{"formula": "MnAl₂O₄", "sg": "Imma", "xc": "DFT-r2SCAN", "attenuation length at a wavelength of 30.4 nm from time-dependent DFT [nm]": 17.8, "attenuation length at a wavelength of 58.4 nm from time-dependent DFT [nm]": 6.0, "reflectivity at 30.4 nm (TDDFT) [%]": 1.25, "reflectivity at 58.4 nm (TDDFT) [%]": 21.2}